First-principles data

formula & space group & functional & result \\
\hline
Sb$_4$PoTe$_2$ & R$\bar{3}$m, No. 166 & r2SCAN+D4 & cell volume (hexagonal axes, Z = 3) 681.7 Å³ \\
ScTaMo4 & F-43m & r²SCAN & unit cell volume 418.2 Å³; number of formula units Z 4; volume per atom 17.42 Å³ \\
BaTa$_8$Se$_5$ & Cmmm, No. 65 & r²SCAN & unit cell volume (28 atoms) 599.8 Å³ \\
KLaSn$_2$O$_6$ & I$\bar{4}$2m, No. 121 & MACE-MPA-0 (machine-learned potential) & unit cell volume 272.9 Å³; number of formula units Z 2 \\